Q: What does DFT-r2SCAN give for Er$_3$CuGeS$_7$ (No. 173) (remark: 4f levels left out)?
A: The energy above hull is 0.0 meV/atom and the density is 5.96 g/cm³.
In the lab, it shows a density of 6.0248 g/cm³ (hexagonal, calculated from X-ray cell).

Task: estimate the DFT-r2SCAN result for Sr$_3$CdF$_8$ (No. 139).
Answer: energy above hull 17 meV/atom, cohesive energy 4.91 eV/atom and density 4.75 g/cm³

Q: What does r²SCAN+rVV10 give for Rb$_5$AuP$_2$ (No. 194)?
A: The energy above hull is 0.0 meV/atom, the cohesive energy is 2.33 eV/atom, the density is 4.02 g/cm³ and the formation energy with spin-orbit coupling is -0.452 eV/atom.

Q: What does r²SCAN+U+rVV10 give for KFe$_2$PdCl$_8$ (No. 12)?
A: The energy above hull is 102 meV/atom and the density is 2.85 g/cm³.